Calculated properties

formula  space group  functional  result
2H-MoS2  P63/mmc  r2SCAN+rVV10  cell volume V 108.4 Å³; number of formula units Z 2
Al2 Cu1 Ti1  P4/mmm  r²SCAN  cell volume V 57.76 Å³; number of formula units Z 1; volume per atom 14.44 Å³
Mg2 O6 Sn3 Zn1  Cm  HSE06  cell volume V 397.9 Å³; number of formula units Z 2; volume per atom 16.58 Å³
B2 Ba3  I4/mmm  r²SCAN  cell volume V 1635 Å³; number of atoms in the cell 40